Calculated properties

## Ca(NH$_3$)(H$_5$BN)$_2$ (space group P2$_1$/c)
r2SCAN+rVV10 and r2SCAN results
frequency of the strongest IR mode: 2154 cm^-1
intensity of the strongest IR band: 579 km/mol
total IR intensity: 6846 km/mol
highest polar LO phonon frequency: 3544 cm^-1

## VO2 (space group P4/ncc)
r2SCAN+U and PBEsol+U results
frequency of the strongest IR mode: 516 cm^-1
intensity of the strongest IR band: 1200 km/mol
total IR intensity: 3415 km/mol
highest polar LO phonon frequency: 919 cm^-1

## BaMg$_2$V$_2$O$_8$ (space group R$\bar{3}$)
r²SCAN results
frequency of the strongest IR mode: 756 cm^-1
intensity of the strongest IR band: 4410 km/mol
total IR intensity: 9202 km/mol
highest polar LO phonon frequency: 966 cm^-1

## SrNi$_2$O$_4$ (space group P2$_1$/m)
r2SCAN+U and HSE06 results
frequency of the strongest IR mode: 619 cm^-1
intensity of the strongest IR band: 534 km/mol
total IR intensity: 3337 km/mol
highest polar LO phonon frequency: 682 cm^-1

## LaO(O$_2$) (space group Cmcm)
r2SCAN and PBEsol results
frequency of the strongest IR mode: 975 cm^-1
intensity of the strongest IR band: 618 km/mol
total IR intensity: 3107 km/mol
highest polar LO phonon frequency: 1029 cm^-1

## RbHoO2 (space group R-3m)
r²SCAN results
frequency of the strongest IR mode: 237 cm^-1
intensity of the strongest IR band: 1891 km/mol
total IR intensity: 2502 km/mol
highest polar LO phonon frequency: 504 cm^-1

## KNa$_2$BO$_3$ (space group Pmmn)
r²SCAN results
frequency of the strongest IR mode: 1162 cm^-1
intensity of the strongest IR band: 1035 km/mol
total IR intensity: 2982 km/mol
highest polar LO phonon frequency: 1340 cm^-1

## Mn(BF$_4$)$_2$ (space group Pnma)
r2SCAN+U and HSE06 results
frequency of the strongest IR mode: 1035 cm^-1
intensity of the strongest IR band: 784 km/mol
total IR intensity: 5097 km/mol
highest polar LO phonon frequency: 1245 cm^-1

## La$_2$Pd$_2$O$_7$ (space group Fd$\bar{3}$m)
r²SCAN results
frequency of the strongest IR mode: 522 cm^-1
intensity of the strongest IR band: 4290 km/mol
total IR intensity: 7685 km/mol
highest polar LO phonon frequency: 587 cm^-1

## NaHg$_2$O$_2$I (space group P6$_2$22)
r²SCAN results
frequency of the strongest IR mode: 593 cm^-1
intensity of the strongest IR band: 1036 km/mol
total IR intensity: 1840 km/mol
highest polar LO phonon frequency: 629 cm^-1

## AlWO$_4$ (space group P2$_1$/c)
r2SCAN+U and HSE06 results
frequency of the strongest IR mode: 431 cm^-1
intensity of the strongest IR band: 1327 km/mol
total IR intensity: 8042 km/mol
highest polar LO phonon frequency: 819 cm^-1